Calculated properties

Task: estimate the r2SCAN result for the Ni-Rh-Al compound NiRh6Al5 [Cmmm].
Answer: shortest Rh–Al distance 2.54 Å and shortest Ni–Rh distance 2.58 Å

Task: estimate the r2SCAN result for TaSb3O8 [Pc].
Answer: shortest Ta–O distance 1.91 Å and shortest Sb–O distance 1.94 Å

Task: estimate the r2SCAN result for Mg4Ir2InSi [P-6m2].
Answer: shortest Ir–In distance 2.54 Å, shortest Ir–Si distance 2.54 Å, shortest Mg–Ir distance 2.81 Å and NN Mg–Mg separation 2.85 Å

Task: estimate the r2SCAN result for the Ba-Ca-Au compound Ba3Ca4Au4 [Immm].
Answer: shortest Ca–Au distance 3.07 Å and shortest Ba–Au distance 3.43 Å

Q: What does r2SCAN give for the Zr-Fe-Al compound Zr6FeAl2 [P-62m]?
A: The shortest Zr–Fe distance is 2.60 Å and the shortest Zr–Al distance is 2.95 Å.

Q: What does r2SCAN+U give for CoTe2O5 [Pnma]?
A: The shortest Te–O distance is 1.87 Å and the shortest Co–O distance is 2.04 Å.

Task: estimate the r2SCAN+rVV10 result for Pb3HgO3 (lead mercury oxide) [R-3].
Answer: shortest Pb–O distance 2.21 Å and shortest Pb–Hg distance 3.43 Å

Task: estimate the r2SCAN result for HfTaCu2Si4 (hafnium tantalum copper silicide) [P4mm].
Answer: shortest Cu–Si distance 2.39 Å, NN Si–Si separation 2.55 Å, shortest Ta–Si distance 2.67 Å and shortest Hf–Si distance 2.69 Å

Q: What does r2SCAN give for Bi2GaAlO6 (bismuth gallium aluminum oxide) [P21/c]?
A: The shortest Al–O distance is 1.92 Å, the shortest Ga–O distance is 1.99 Å and the shortest Bi–O distance is 2.34 Å.

Q: What does r2SCAN+rVV10 give for C14H15NO6 [P-1]?
A: The shortest C–H distance is 1.08 Å, the shortest C–O distance is 1.21 Å, the shortest O–N distance is 1.23 Å and the NN C–C separation is 1.34 Å.

Q: What does r2SCAN give for the Ca-Ag compound CaAg [Cmcm]?
A: The NN Ag–Ag separation is 2.85 Å and the shortest Ca–Ag distance is 3.18 Å.

Q: What does r2SCAN+rVV10 give for SnClF [Pnma]?
A: The shortest Sn–F distance is 2.22 Å and the shortest Sn–Cl distance is 2.53 Å.

Q: What does r2SCAN+U give for Co2O5P [I41/amd]?
A: The shortest P–O distance is 1.54 Å and the shortest Co–O distance is 2.02 Å.

Task: estimate the r2SCAN result for the La-Mg-Cu compound LaMg4Cu [P-62m].
Answer: shortest Mg–Cu distance 2.59 Å and shortest La–Cu distance 3.12 Å

Q: What does r2SCAN give for the Ca-Ir-In compound CaIrIn4 [Cmcm]?
A: The shortest Ir–In distance is 2.68 Å, the NN In–In separation is 3.05 Å and the shortest Ca–Ir distance is 3.27 Å.

Task: estimate the r2SCAN result for BaCu [Pnma].
Answer: NN Cu–Cu separation 2.43 Å and shortest Ba–Cu distance 3.24 Å